With r2SCAN+rVV10, we obtain for LiMg2AlO4 in Cmmm a largest longitudinal-mode acousto-optic figure of merit of 0.36 10⁻¹⁵ s³/kg, a maximum n⁷p²/(ρv) for Brillouin scattering of 0.7 10⁻⁹ m² s/kg, a pressure coefficient of the mean refractive index of -0.92 10⁻³ per GPa and a maximum stress-optic constant C of 2.73 per TPa.